First-principles data

[HSE06@PBE] rocksalt calcium sulphide: calculated bandgap = 3.5 eV [measured: band gap 4.41 eV]